First-principles data

1. Ru3Al2Si3 (space group P-1), P on Si's site, site 2i at 0.46 0.58 0.65, in the growth that favours it most: r²SCAN with HSE06 band edges (remark: further charges may be stable) formation energy with Fermi level at valence band top (charge +1) 0.74 eV, formation energy with Fermi level at valence band top (charge 0) 1.33 eV
2. AlGaO3 (space group Pna21, #33), V_Al center, site 4a at 0.19 0.16 0.41, in the growth that favours it most: r²SCAN with HSE06 band edges formation energy with Fermi level at valence band top (charge +1) 3.97 eV, formation energy with Fermi level at valence band top (charge -2) 9.32 eV, formation energy with Fermi level at valence band top (charge -3) 12.44 eV
3. BaZn2Si2O7 (space group Cmcm), Al on Zn's site, in the growth that favours it most: r²SCAN with HSE06 band edges (remark: further charges may be stable) formation energy with Fermi level at valence band top (charge +1) -3.05 eV, formation energy with Fermi level at valence band top (charge -1) 7.43 eV
4. dolomite-type MgSnB2O6, Be_B center, in the growth that favours it most: r²SCAN with HSE06 band edges formation energy with Fermi level at valence band top (charge +3) 1.17 eV, formation energy with Fermi level at valence band top (charge +2) 1.07 eV, formation energy with Fermi level at valence band top (charge 0) 2.12 eV, formation energy with Fermi level at valence band top (charge -1) 4.12 eV
5. BaPdTeO6 (space group P312), Te on Pd's site, in equilibrium with the phases into which the crystal would decompose: r²SCAN with HSE06 band edges (remark: further charges may be stable) formation energy with Fermi level at valence band top (charge +2) -3.46 eV, formation energy with Fermi level at valence band top (charge +1) -1.08 eV, formation energy with Fermi level at valence band top (charge 0) 1.08 eV
6. Na2Li(NH2)3 (space group P42/m), interstitial N, in equilibrium with the phases into which the crystal would decompose: r²SCAN with HSE06 band edges formation energy with Fermi level at valence band top (charge +1) 1.06 eV, formation energy with Fermi level at valence band top (charge 0) 2.43 eV, formation energy with Fermi level at valence band top (charge -1) 5.89 eV, formation energy with Fermi level at valence band top (charge -3) 14.76 eV
7. AgSnO5P (space group C2/c, #15), Sn_i center, in equilibrium with the phases into which the crystal would decompose: r²SCAN with HSE06 band edges (remark: further charges may be stable) formation energy with Fermi level at valence band top (charge +2) 2.13 eV, formation energy with Fermi level at valence band top (charge +1) 4.70 eV, formation energy with Fermi level at valence band top (charge 0) 6.49 eV
8. bixbyite In2O3 (space group Ia-3), C on In's site, site 24d at 0.28 0 0.25, in the growth that favours it most: r²SCAN with HSE06 band edges formation energy with Fermi level at valence band top (charge +1) -0.03 eV, formation energy with Fermi level at valence band top (charge 0) 2.54 eV
9. Cu2SiTe3 (space group Cc, #9), Cu_Si center, in the growth that favours it most: r²SCAN+rVV10 with HSE06 band edges (remark: further charges may be stable) formation energy with Fermi level at valence band top (charge -2) 1.40 eV, formation energy with Fermi level at valence band top (charge -3) 2.12 eV
10. zircon-type ErPO4, N_O center, in the growth that favours it most: r²SCAN with HSE06 band edges formation energy with Fermi level at valence band top (charge 0) 2.24 eV, formation energy with Fermi level at valence band top (charge -1) 5.13 eV
11. ordered Hg0.5Zn0.5Te (space group P-4m2, #115), Hg_i center, in the growth that favours it most: r²SCAN+rVV10 with HSE06 band edges (remark: further charges may be stable) formation energy with Fermi level at valence band top (charge +1) 1.40 eV, formation energy with Fermi level at valence band top (charge 0) 1.97 eV
12. Ruddlesden-Popper SnSr2O4 (space group I4/mmm, #139), V_O center, site 4e at 0 0 0.16, in the growth that favours it most: r²SCAN with HSE06 band edges (remark: further charges may be stable) formation energy with Fermi level at valence band top (charge +2) -4.11 eV, formation energy with Fermi level at valence band top (charge +1) -1.22 eV, formation energy with Fermi level at valence band top (charge 0) 1.54 eV